We ran DFT-r2SCAN on Sr2CdRuO6 [No. 12] and found that its formation energy is -1.98 eV per atom. We ran r2SCAN+rVV10 on Li2ZnSnS4 [Pc] and found that its formation energy is -1.05 eV per atom. We ran DFT-r2SCAN on Na2Au2PuSe4 [No. 12] and found that its formation energy is -1.00 eV per atom. We ran PET-OMat-S (machine-learned potential) on FeMn3Ni3 [No. 160] and found that its formation energy is 0.02 eV per atom. We ran BEEF-vdW on Ti3Ru4 [No. 139] and found that its formation energy is -0.27 eV per atom. We ran r2SCAN+rVV10 on ordered Bi2Te1.5Se1.5 [No. 8] and found that its formation energy is -0.37 eV per atom. We ran r2SCAN+rVV10 on the random-alloy phase of Cu2CdSnTe1.5S2.5 [No. 121] and found that its formation energy is -0.39 eV per atom. We ran MACE-MPA-0 (machine-learned potential) on Co2Mn [No. 140] and found that its formation energy is 0.27 eV per atom. We ran DFT-r2SCAN on Pd14AgZn [No. 38] and found that its formation energy is -0.07 eV per atom. When KMgZnBO3Cl2 [No. 146] is calculated with DFT-PBEsol, the formation energy is -2.14 eV per atom. We ran r2SCAN+U on SrCaV(PO4)2 [No. 2] and found that its formation energy is -2.96 eV per atom. We ran r2SCAN+rVV10 on CsTiSe2 [No. 15] and found that its formation energy is -1.47 eV per atom. When ScAuAg [No. 123] is calculated with DFT-HSE06 (remark: doubtful: it includes the strain energy of another functional's geometry), the formation energy is -0.61 eV per atom. We ran DFT-PBEsol on CaF2 [Fm-3m] and found that its formation energy is -3.96 eV per atom. Measurements on it find a formation enthalpy of -1228 kJ/mol (298 K). We ran r2SCAN+U on K3HgNi2F9 [No. 164] and found that its formation energy is -2.49 eV per atom. We ran DFT-r2SCAN on Sr3PaPu2N6 [No. 12] and found that its formation energy is -1.44 eV per atom.